Computed values

orthorhombic calcium tin oxide, point defect V_O, Wyckoff position 8d at (0.2, 0.55, 0.7) | r2SCAN with HSE06 band edges | zero-phonon energy for hole capture at a centre of charge +1: 2.86 eV | reorganization energy for hole capture by the q = +1 defect: 1.07 eV | average phonon energy for hole capture in charge state +1: 47 meV | lower limit on the Huang–Rhys factor for hole capture by a center of charge +1: 22.6 | ΔEb (classical, nonradiative hole capture, q = +1): 0.75 eV | Eem (radiative h⁺ capture, initial charge +1): 1.79 eV
yttrium orthoaluminate in Pnma, orthorhombic, point defect V_Y | HSE06 | zero-phonon line for electron capture in charge state -2: 5.93 eV | E_rel (e⁻ capture at q = -2): 1.31 eV | mean phonon energy of the q → q − 1 electron-capture transition with q = -2: 67 meV | lower limit on the Huang–Rhys factor for electron capture by a center of charge -2: 19.6 | classical electron capture barrier for charge state -2: 4.06 eV | peak photon energy emitted if electron capture by the -2 charge state is radiative: 4.62 eV
Ca4NiO6 in R-3c, rhombohedral, point defect H_i | r2SCAN with HSE06 band edges | zero-phonon energy for hole capture at a centre of charge 0: 1.76 eV | reorganization energy for hole capture by the q = 0 defect: 0.86 eV | average phonon energy for hole capture in charge state 0: 55 meV | lower limit on the Huang–Rhys factor for hole capture by a center of charge 0: 15.7 | ΔEb (classical, nonradiative hole capture, q = 0): 0.24 eV | Eem (radiative h⁺ capture, initial charge 0): 0.90 eV
Hf7ZrO16 in P-1, interstitial O | r2SCAN with HSE06 band edges | zero-phonon line for electron capture in charge state 0: 3.04 eV | E_rel (e⁻ capture at q = 0): 2.88 eV
scheelite-type strontium molybdate in I41/a, tetragonal, point defect Mo_Sr | r2SCAN with HSE06 band edges | zero-phonon line for electron capture in charge state +2: 2.74 eV | E_rel (e⁻ capture at q = +2): 1.41 eV | mean phonon energy of the q → q − 1 electron-capture transition with q = +2: 35 meV | lower limit on the Huang–Rhys factor for electron capture by a center of charge +2: 40.6 | classical electron capture barrier for charge state +2: 0.31 eV | peak photon energy emitted if electron capture by the +2 charge state is radiative: 1.33 eV
Ga3Al2P3S3 in Pmm2, orthorhombic, point defect Ga_Al | r2SCAN with HSE06 band edges | zero-phonon line for electron capture in charge state +1: 2.48 eV | E_rel (e⁻ capture at q = +1): 0.59 eV | mean phonon energy of the q → q − 1 electron-capture transition with q = +1: 37 meV | lower limit on the Huang–Rhys factor for electron capture by a center of charge +1: 15.7 | classical electron capture barrier for charge state +1: 1.53 eV | peak photon energy emitted if electron capture by the +1 charge state is radiative: 1.89 eV
barium tetratitanate in Pmmn, orthorhombic, point defect N_O, Wyckoff position 4e at (0.25, 0.6, 0.94) | r2SCAN with HSE06 band edges | zero-phonon line for electron capture in charge state 0: 2.51 eV | E_rel (e⁻ capture at q = 0): 1.21 eV | mean phonon energy of the q → q − 1 electron-capture transition with q = 0: 66 meV | lower limit on the Huang–Rhys factor for electron capture by a center of charge 0: 18.5 | classical electron capture barrier for charge state 0: 0.35 eV | peak photon energy emitted if electron capture by the 0 charge state is radiative: 1.30 eV
AcCl3 in P63/m, Cl vacancy | r2SCAN+rVV10 with HSE06 band edges | zero-phonon energy for hole capture at a centre of charge 0: 4.75 eV | average phonon energy for hole capture in charge state 0: 17 meV | Eem (radiative h⁺ capture, initial charge 0): 3.65 eV
tetragonal diarsenic pentoxide, point defect Ge_As, Wyckoff site 4a, x = 0.1, y = 0.1, z = 0 | r2SCAN with HSE06 band edges | zero-phonon line for electron capture in charge state 0: 2.16 eV | E_rel (e⁻ capture at q = 0): 1.30 eV | mean phonon energy of the q → q − 1 electron-capture transition with q = 0: 64 meV | lower limit on the Huang–Rhys factor for electron capture by a center of charge 0: 20.4 | classical electron capture barrier for charge state 0: 0.14 eV | peak photon energy emitted if electron capture by the 0 charge state is radiative: 0.86 eV
o-hafnium dioxide in Pca21, orthorhombic, point defect B_O, Wyckoff site 4a, x = 0.13, y = 0.43, z = 0.36 | r2SCAN with HSE06 band edges (remark: further charges may be stable) | zero-phonon energy for hole capture at a centre of charge +2: 3.61 eV | reorganization energy for hole capture by the q = +2 defect: 1.25 eV | Eem (radiative h⁺ capture, initial charge +2): 2.36 eV | free-to-bound emission linewidth at room temperature (hole capture in charge state +2): 0.76 eV
pyrochlore scandium disilicate in Fd-3m, cubic, point defect V_Si | r2SCAN with HSE06 band edges (remark: further charges may be stable) | zero-phonon line for electron capture in charge state 0: 3.23 eV | classical electron capture barrier for charge state 0: 0.00 eV
wolframite indium niobate, point defect Nb_In | DD-RSH-CAM | zero-phonon energy for hole capture at a centre of charge +1: 4.10 eV | reorganization energy for hole capture by the q = +1 defect: 1.06 eV | average phonon energy for hole capture in charge state +1: 86 meV | lower limit on the Huang–Rhys factor for hole capture by a center of charge +1: 12.4 | ΔEb (classical, nonradiative hole capture, q = +1): 2.17 eV | Eem (radiative h⁺ capture, initial charge +1): 3.04 eV